First-principles data

CaPtAl6 in P4/mmm was studied in DFT (r2SCAN), where its ρλ product along the least favorable axis equals 19.2 ×10⁻¹⁶ Ω m².